Compound; Symmetry; Case; Theory; Maximum power factor divided by relaxation time at 300 K with a Seebeck coefficient magnitude of at least 100 μV/K [×10¹⁰ W/(m K² s)]; Maximum power factor divided by relaxation time at 600 K with a Seebeck coefficient magnitude of at least 100 μV/K [×10¹⁰ W/(m K² s)]; Maximum power factor divided by relaxation time at 900 K with a Seebeck coefficient magnitude of at least 100 μV/K [×10¹⁰ W/(m K² s)]
CdAl4Sb4S; R3m; holes; HSE06 + SOC; 2.6; 4.9; 17